First-principles data

| crystal | symmetry | method | result |
|---|---|---|---|
| SrB12H12 | P31c | r²SCAN | calculated minimum direct band gap 6.42 eV |
| Ba2MgAsP | Cmc21 | r2SCAN+rVV10 | Ba 5p orbital occupancy per atom 6.0; VBM-referenced center of mass of the occupied Ba 5p partial DOS -12.93 eV; As 4s orbital occupancy per atom 1.8; VBM-referenced center of mass of the occupied As 4s partial DOS -9.25 eV; As 4p orbital occupancy per atom 5.0; VBM-referenced center of mass of the occupied As 4p partial DOS -1.22 eV |